crystal, symmetry, theory, result
TaMnPd6, "P4/mmm, #123", DFT (r2SCAN), cell volume V 121.0 Å³; number of atoms in the cell 8
Pb2Si7C, R3m, DFT (r2SCAN), cell volume V (hexagonal axes) 643.2 Å³; number of atoms in the cell 30; volume per atom 21.44 Å³
GdYFe2O6, Pmc21, DFT (r2SCAN), cell volume V 226.8 Å³; number of atoms in the cell 20
Mo11Cr, "Cmmm, #65", PET-OMat-S (machine-learned potential), cell volume V 371.2 Å³; number of atoms in the cell 24
Sc5MgSi, "P-1, #2", DFT (r2SCAN), cell volume V 1587 Å³; number of formula units Z 10
Ba2FeTaO6, "P4/mmm, #123", DFT-PBE, cell volume V (10 atoms) 137.4 Å³; volume per atom 13.74 Å³
La2Ni2GeP, "P-6m2, #187", DFT (r2SCAN), cell volume V 121.1 Å³; number of atoms in the cell 6; volume per atom 20.19 Å³
Sr2La2NaLiS2Se4, Amm2, DFT-PBEsol, cell volume V 618.3 Å³; number of formula units Z 2
Zn4MnSe5, "Cm, #8", DFT (r2SCAN), cell volume V 463.8 Å³; number of formula units Z 2
δ-MoN, "P6_3mc, #186", PET-OMat-S (machine-learned potential), cell volume V (16 atoms) 161.8 Å³; volume per atom 10.11 Å³
Heusler Co2MnGa, -, DFT (r2SCAN), cell volume V 183.0 Å³; number of formula units Z 4
Li2NiSi, "P4/nmm, #129", DFT (r2SCAN), cell volume V 96.80 Å³; number of formula units Z 2
Na4Hf2Si3O12, "R-3c, #167", DFT (r2SCAN), "cell volume V (hexagonal axes, 126 atoms) 1603 Å³"
Ag3SrTa3O10, "Fmm2, #42", DFT (r2SCAN), cell volume V 939.8 Å³; number of formula units Z 4; volume per atom 13.82 Å³
Zr2CoNi, Amm2, PET-OMAD-S (machine-learned potential), cell volume V 127.0 Å³; number of atoms in the cell 8
CaLaRu4Ge4, P4/mmm, HSEsol, cell volume V (10 atoms) 178.9 Å³
Rb2CdF6, Fm-3m, WC, cell volume V (Z = 4) 656.9 Å³
HfZr2VN4, "Cm, #8", PET-OMat-S (machine-learned potential), cell volume V (16 atoms) 180.0 Å³; volume per atom 11.25 Å³
LaCrCoSi2, "P4/nmm, #129", DFT (r2SCAN), cell volume V 173.6 Å³; number of atoms in the cell 10
Sc6SnSiO2, Fm-3m, hybrid DFT (HSE06), cell volume V 664.9 Å³; number of formula units Z 4
Y3Cu2, "Cmmm, #65", DFT-PBEsol, cell volume V (10 atoms) 231.5 Å³
CaRuCdH6, "Cm, #8", DFT (r2SCAN), cell volume V 170.8 Å³; number of formula units Z 2
MoPt2Cu, "P4/mmm, #123", DFT (r2SCAN), cell volume V (Z = 1) 57.11 Å³
Si2HCl5, P21/c, HSE06+D3(BJ), cell volume V 831.4 Å³; number of formula units Z 4
TeO3, "P6_3/mmc, #194", DFT (r2SCAN), cell volume V 823.8 Å³; number of atoms in the cell 56; volume per atom 14.71 Å³
gray As, -, r²SCAN+rVV10, cell volume V (hexagonal axes) 131.6 Å³; number of atoms in the cell 6
Sc2AsTe, "R-3m, #166", DFT (r2SCAN), "cell volume V (hexagonal axes, Z = 3) 275.2 Å³"
Magnéli phase V5O9, "P-1, #2", PBE0, cell volume V 283.4 Å³; number of atoms in the cell 28; volume per atom 10.12 Å³
ScCuPb, F-43m, PET-MAD-S 1.6 (machine-learned potential), cell volume V 249.6 Å³; number of formula units Z 4; volume per atom 20.80 Å³
Zn2ZrTiO6, C2/m, DFT (r2SCAN), cell volume V 249.0 Å³; number of atoms in the cell 20
CsAuPaTe3, "Cmcm, #63", r²SCAN+rVV10, cell volume V 853.0 Å³; number of formula units Z 4; volume per atom 35.54 Å³
Si5C3, "R3m, #160", GFN1-xTB (tight binding), "cell volume V (hexagonal axes, Z = 3) 328.8 Å³; volume per atom 13.70 Å³"